cubic Cs2HgCoCl6 (Fm-3m)
functional: r2SCAN+U+rVV10
conventional cell volume (40 atoms): 1072 Å³
volume per atom: 26.80 Å³

Si8Ge3C (Pm)
functional: PET-MAD-S 1.6 (machine-learned potential)
unit cell volume (12 atoms): 220.4 Å³
volume per atom: 18.36 Å³